Calculated properties

formula, space group, system, functional, remark, result
As2Se3, P-3m1, electrons, r2SCAN+SOC, "The undoped crystal's own electrons and holes change the coefficient by 10 μV/K or more up to 10¹⁸ per cm³ at 600 K and up to 10¹⁹ at 900 K, and the second set's often at heavier doping and lower temperature too. Those values hang on the gap, and on giving electrons and holes the same relaxation time. r2SCAN usually makes a gap too narrow. HSE06 gives these bands a gap of 0.83 eV", maximum PF/τ at 300 K 12 ×10¹⁰ W/(m K² s)
chalcopyrite ZnGeN2, -, p-type transport, r2SCAN+SOC, -, highest power factor normalised by the relaxation time at 300 K with a Seebeck coefficient of magnitude no less than 100 microvolts per K 19 ×10¹⁰ W/(m K² s)
Ca1 La2 O6 Pt1, P2_1/c, p-type transport, r2SCAN+SOC, "The holes are so heavy that they may hop rather than move in bands, which the calculation assumes", maximum PF/τ at 300 K 6.2 ×10¹⁰ W/(m K² s); maximum PF/τ at 600 K 7.5 ×10¹⁰ W/(m K² s); maximum PF/τ at 900 K 6.8 ×10¹⁰ W/(m K² s)
Cu1 La1 P2 Zn1, P3m1, CB electrons, HSE06+SOC, -, maximum PF/τ at 300 K 11 ×10¹⁰ W/(m K² s); maximum PF/τ at 600 K 28 ×10¹⁰ W/(m K² s); maximum PF/τ at 900 K 54 ×10¹⁰ W/(m K² s)